r2SCAN run on Mn4AlGe in Pmc2_1 finished: energy above hull = 39 meV/atom, cohesive energy = 3.57 eV/atom, states at Fermi level = 0.68 per eV per atom, unenhanced Sommerfeld coefficient = 9.66 mJ/(mol K²), density = 6.24 g/cm³
r2SCAN run on Pd8AsS2 in C2/m finished: energy above hull = 110 meV/atom, cohesive energy = 4.00 eV/atom, states at Fermi level = 0.57 per eV per atom, unenhanced Sommerfeld coefficient = 14.7 mJ/(mol K²), density = 9.82 g/cm³